Simulation summary

At the PBEsol level, HgGeO3 (No. 155) shows a cell volume (hexagonal axes) of 352.6 Å³ and a number of atoms in the cell of 30.
According to r²SCAN, Ti$_{10}$NiSnSb$_4$ (No. 97) has a cell volume of 570.2 Å³ and a number of atoms in the cell of 32.
According to r2SCAN+U, monoclinic Gd$_2$W$_3$O$_{12}$ has a cell volume of 944.5 Å³ and a number of formula units Z of 4.
At the PBEsol level, LiBiHf$_2$O$_6$ (No. 146) shows a cell volume (hexagonal axes, 30 atoms) of 383.4 Å³ and a volume per atom of 12.78 Å³.
At the PBEsol level, Mo$_4$CoGaS$_8$ (No. 216) shows a cell volume of 942.2 Å³, a number of formula units Z of 4 and a volume per atom of 16.82 Å³.
According to rev-vdW-DF2, TaSn$_2$PtS$_8$ (No. 156) has a cell volume of 251.9 Å³ and a number of formula units Z of 1.
According to PBEsol, Ga4Se5S (Cm) has a cell volume (20 atoms) of 526.7 Å³.
According to PBE, NbP (No. 109) has a cell volume of 128.2 Å³ and a number of atoms in the cell of 8.
At the AM05 level, Ti5Ru3 (P4/mmm) shows a cell volume of 116.3 Å³ and a number of formula units Z of 1.
At the HSE06 level, CrGaNbVO$_8$ (No. 8) shows a cell volume (24 atoms) of 289.8 Å³.
According to r2SCAN+U, BiCuO$_2$ (No. 61) has a cell volume (32 atoms) of 491.8 Å³ and a volume per atom of 15.37 Å³.
According to HSE06, MgAuInTe$_3$ (No. 1) has a cell volume of 200.7 Å³ and a number of atoms in the cell of 6.
At the HSE06 level, RhNiMg$_2$ (No. 123) shows a cell volume (4 atoms) of 56.79 Å³.
According to PBEsol, ScAlGa (No. 63) has a cell volume (Z = 4) of 213.8 Å³.
According to PBEsol, MgTiIn$_2$ (No. 123) has a cell volume of 78.28 Å³, a number of formula units Z of 1 and a volume per atom of 19.57 Å³.
At the r2SCAN+rVV10 level, MgAl$_5$ (No. 191) shows a cell volume (Z = 1) of 110.8 Å³.
According to PBEsol, BaPbTi$_2$S$_6$ (No. 123) has a cell volume of 212.0 Å³, a number of formula units Z of 1 and a volume per atom of 21.20 Å³.
At the SevenNet-l3i5 (machine-learned potential) level, RuIrGe$_2$ (No. 26) shows a cell volume of 122.9 Å³ and a number of atoms in the cell of 8.
At the r2SCAN+U level, Pb$_2$CoTeO$_6$ (No. 148) shows a cell volume (hexagonal axes, Z = 3) of 387.9 Å³.
According to MS2, NaCl-type ScSe has a cell volume of 161.9 Å³ and a number of atoms in the cell of 8.
At the r2SCAN+rVV10 level, ZrVTe$_4$ (No. 10) shows a cell volume of 2236 Å³ and a number of formula units Z of 13.
According to LDA, Pb$_3$CdSe$_4$ (No. 139) has a cell volume (Z = 2) of 420.0 Å³.
At the PET-OMat-S (machine-learned potential) level, CdCuAs (I41md) shows a cell volume of 233.2 Å³ and a number of atoms in the cell of 12.
According to r²SCAN, InGa$_4$As$_4$Sb (No. 44) has a cell volume of 500.8 Å³, a number of formula units Z of 2 and a volume per atom of 25.04 Å³.
At the r²SCAN level, PdAuSn2 (P-3m1) shows a cell volume (4 atoms) of 85.21 Å³ and a volume per atom of 21.30 Å³.
According to r2SCAN+U+rVV10, RbTlV2Cl8 (R-3) has a cell volume (hexagonal axes) of 1067 Å³ and a number of formula units Z of 3.
At the r2SCAN+rVV10 level, KAcSn2O6 (P4/mmm) shows a cell volume (10 atoms) of 135.7 Å³ and a volume per atom of 13.57 Å³.
At the r²SCAN level, InAlSe$_2$ (No. 15) shows a cell volume (16 atoms) of 437.1 Å³ and a volume per atom of 27.32 Å³.
At the r²SCAN level, Mg$_3$In$_4$Al (No. 139) shows a cell volume of 356.5 Å³ and a number of formula units Z of 2.
At the PET-OMat-S (machine-learned potential) level, TaMo$_3$CN (No. 8) shows a cell volume (Z = 2) of 151.7 Å³.
According to r2SCAN+rVV10, Cr$_2$S$_2$ClI (No. 25) has a cell volume of 136.5 Å³ and a number of atoms in the cell of 6.
According to HSE06, YCo$_2$NiB (No. 123) (remark: doubtful: a missing or small moment may come from starting with too little spin, or none) has a cell volume (Z = 1) of 60.15 Å³.